DFT results

Crystal & Symmetry & System & experiment & Method & Remark & Result \\
\hline
Sc$_{6}$Ru$_{5}$Pt & Cmmm, #65 & - & - & r2SCAN meta-GGA & - & Im ε$_{inter}$ at ħω = 0.5 eV 46; Im ε$_{inter}$ at ħω = 0.75 eV 18; Im ε$_{inter}$ at ħω = 1 eV 11; Im ε$_{inter}$ at ħω = 1.25 eV 8.5; Im ε$_{inter}$ at ħω = 1.5 eV 9.5; Im ε$_{inter}$ at ħω = 2 eV 11 \\
Cd4Te3Se & Pmm2 & electrons & - & r2SCAN + SOC & - & peak τ-scaled power factor σS²/τ at 300 K 1.1 ×10¹⁰ W/(m K² s); peak τ-scaled power factor σS²/τ at 600 K 3.1 ×10¹⁰ W/(m K² s); peak τ-scaled power factor σS²/τ at 900 K 5.7 ×10¹⁰ W/(m K² s) \\
Ca2Ni2Zn & Immm & - & - & r2SCAN meta-GGA & - & d$_{NN}$(Ni–Zn) 2.46 Å; d$_{NN}$(Ca–Ni) 2.97 Å \\
TiVNi$_{2}$Si$_{2}$Ge$_{2}$ & Fmmm, #69 & - & - & DFT (PBEsol) & doubtful: the cell and its end members may not have kept one structure & TiVNi$_{2}$Si$_{4}$–TiVNi$_{2}$Ge$_{4}$ mixing energy (I4/mmm endmembers as reference) 17.33 meV per atom \\
MnF$_{5}$ & Pnma, #62 & - & - & r2SCAN+U+rVV10 & - & D$_{calc}$ 3.21 g/cm^3 \\
Ca3CeNp2P6 & C2/m & - & - & r2SCAN meta-GGA & - & site-resolved magnetic moment (Ce) -0.04 μB; site-resolved magnetic moment (Np) 3.18 μB \\
F-43m CdSe(110) on Fm-3m CaO(100) & - & - & - & r2SCAN+rVV10 with HSE06 band edges & - & VBO (CdSe relative to CaO) 0.61 eV; CBO (CdSe relative to CaO) -3.31 eV \\
Cu$_{4}$Si$_{2}$SeS$_{5}$ & P1, #1 & - & - & r2SCAN meta-GGA & - & net spin moment 0.0 μ_B/atom \\
TaNbAu2 & P4/mmm & on the lattice of TaNbPd2 & - & r2SCAN meta-GGA & - & near-Fermi-level density of states (DOS, window half-width ≈ 0.2 eV) 0.651 states/eV per atom; directionally averaged bare plasma frequency 7.017 eV; in-plane Drude plasma frequency 7.577 eV; unscreened plasma frequency along c 5.735 eV; directionally averaged resistivity–mean free path product 7.168 10⁻¹⁶ Ω m²; ρλ perpendicular to the c-axis 5.967 10⁻¹⁶ Ω m² \\
BaGa$_{2}$Se$_{4}$ & Cccm, #66 & hydrogen in an interstitial position & - & DD-RSH-CAM & - & (-/+) defect level above the top of the valence band 2.45 eV; (-/+) defect level below the bottom of the conduction band 0.99 eV \\
MgS & P42/mnm & on the lattice of MgSe & - & HSE06 hybrid DFT & - & computed lowest direct bandgap 3.832 eV \\
Mg$_{4}$MnB$_{10}$ & P6/mmm, #191 & - & - & r2SCAN meta-GGA & - & net spin moment 0.0 μ_B/atom \\
GeS$_{2}$ & I-42d, #122 & +2% biaxial strain parallel to (100), zero out-of-plane strain & unstrained GeS2 (amorphous): optical gap = 3.07 eV & DD-RSH-CAM & - & computed band gap E$_{g}$ 4.5 eV \\
AgAlS$_{2}$ & P3m1, #156 & - & - & HSE06 hybrid DFT & - & single-crystal elastic constant C33 183.2 GPa; single-crystal elastic constant C44 22.09 GPa; Poisson's ratio (Hill) 0.317; longitudinal sound velocity v$_{l}$ (polycrystalline) 5.332 km s⁻¹; isotropic aggregate V$_{S}$ 2.762 km s⁻¹; elastic Debye temperature θ$_{D}$ 348.8 K \\
Ag9Au2Sb & P4/mmm & - & - & r2SCAN meta-GGA & - & computed E$_{g}$ (with SOC) 0.00 eV \\
CsYbBr$_{3}$ & Pm-3m, #221 & - & - & HSE06 hybrid DFT & - & computed E$_{g}$^dir 2.99 eV; computed E$_{g}$ (with SOC) 2.36 eV; computed E$_{g}$^dir (with SOC) 2.36 eV \\
β-Si$_{3}$N$_{4}$ & - & defect pair of an aluminum atom occupying a silicon lattice site and a boron atom occupying a silicon lattice site & - & HSE06 hybrid DFT & - & (-/0) defect level above the top of the valence band 1.04 eV; (-/0) defect level below the bottom of the conduction band 4.73 eV; (2-/-) defect level above the top of the valence band 1.75 eV; (2-/-) defect level below the bottom of the conduction band 4.02 eV \\
PrFeO$_{4}$ & P2$_{1}$/c, #14 & - & - & r2SCAN meta-GGA & 4f moments left out & net spin moment 0.0 μ_B/atom \\
Na$_{4}$SrSb$_{2}$ & R-3m, #166 & - & - & r2SCAN+rVV10 & - & average volume per atom 29 Å³/atom \\
Ba2SrAg3Bi4 & P-4m2 & - & - & r2SCAN+rVV10 & - & computed band gap E$_{g}$ 0.0 eV \\
Ba$_{3}$Sc$_{2}$Cu$_{2}$O$_{5}$S$_{2}$ & I4/mmm, #139 & uniaxially strained by -2.25% along [001] & - & DFT (PBEsol) & - & average volume per atom 16 Å³/atom \\
Zn$_{2}$MnO$_{3}$ & Cc, #9 & calculated at 300 K & - & r2SCAN+U & - & frequency below which phonons contribute 50% of κ$_{L}$ in 100 nm grains 91 cm-1; frequency below which phonons contribute 90% of κ$_{L}$ in 100 nm grains 181 cm-1 \\
quaternary Heusler TiFeCoAl & - & - & - & r2SCAN shifted to the HSE06 gap & - & long-wavelength refractive index 4.81; electronic part of the relative permittivity (ε$_{el}$) 23.1; refractive index n (λ = 589 nm) 6.33; photon energy at which the direct absorption coefficient reaches 1 μm⁻¹ 1.45 eV; computed energy difference ΔE (absorption onset minus band gap) 0.00 eV; photon energy at which the direct absorption coefficient reaches 10 μm⁻¹ 1.56 eV \\
PrSF & P4/nmm, #129 & calculated at 600 K & - & r2SCAN meta-GGA & - & phonon thermal conductivity 2.7 W/m·K; phonon thermal conductivity of the isotopically pure crystal 2.7 W/m·K; lattice thermal conductivity at a grain size of 100 nm 2.2 W/m·K; lattice thermal diffusivity (D$_{lat}$) 1.2 mm²/s; heat capacity at constant volume (C$_{v}$) 2.19 MJ/(m³ K); specific-heat-weighted anharmonic phonon linewidth in percent of frequency 4.4 \\
TiCoNiZn & I-4m2, #119 & - & - & HSE06 hybrid DFT & - & computed band gap E$_{g}$ 0.0 eV \\
Fe3SnGe2 & P6/mmm & - & - & r2SCAN meta-GGA & - & average volume per atom 16 Å³/atom \\
CdCN$_{2}$ & I-42d, #122 & in the ZnCN$_{2}$ lattice & - & GAM & - & n$_{∞}$ (orientational average) 1.998; linear birefringence (e-ray index minus o-ray index) 0.358 \\
RbLiSiF$_{6}$ & P312, #149 & - & - & RPA@r2SCAN & - & formation enthalpy -3.3 eV atom⁻¹ \\
RbLiVCl6 & P312 & - & - & r2SCAN+U+rVV10 & - & N$_{v}$ at 300 K 3.4e+20 cm⁻³; energy separation to the next valence band of the same spin 0.43 eV; energy separation between the spin-up and spin-down valence-band maxima 0.55 eV \\
SrPd$_{2}$Bi$_{2}$ & C2/m, #12 & - & - & r2SCAN+rVV10 & - & absolute value of eQV_zz/h at the palladium nucleus 52.8 MHz; highest zero-field quadrupole resonance frequency of the Pd nuclei 15.5 MHz; electric field gradient V$_{zz}$ at Bi 46.8 ×10²¹ V/m²; Bi-site field-gradient asymmetry parameter 0.16; absolute value of eQV_zz/h at the bismuth nucleus 478 MHz; highest zero-field quadrupole resonance frequency of the Bi nuclei 79.5 MHz \\
Cs$_{2}$Al$_{2}$Si$_{3}$O$_{10}$ & Fdd2, #43 & electrons as charge carriers & - & HSE06 + SOC & - & S at carrier concentration 1e+18 cm⁻³ and T = 600 K -481 uV/K; S at carrier concentration 1e+19 cm⁻³ and T = 600 K -286 uV/K; S at carrier concentration 1e+20 cm⁻³ and T = 600 K -114 uV/K \\
In2GaAlSb3As & P1 & +2% biaxial strain in the (001) plane & - & PET-MAD-S 1.6 (machine-learned potential) & - & average volume per atom 31 Å³/atom \\